Task: estimate the r²SCAN+rVV10 result for La4As3Se [P2/c].
Answer: La 5d partial density of states at the Fermi level per eV per La atom 0.41, La 4f partial density of states at the Fermi level per eV per La atom 0.058, As 4s partial density of states at the Fermi level per eV per As atom 0.001, As 4p partial density of states at the Fermi level per eV per As atom 0.064 and Se 4p partial density of states at the Fermi level per eV per Se atom 0.042

Task: estimate the r²SCAN with HSE06 band edges result for a Cr-for-Mg substitution in BaMgO2 [Cmcm].
Answer: (4+/3+) CTL below the CBM 4.54 eV, (3+/2+) CTL above the VBM 0.77 eV, (3+/2+) CTL below the CBM 3.91 eV, (2+/+) CTL above the VBM 2.63 eV and (2+/+) CTL below the CBM 2.05 eV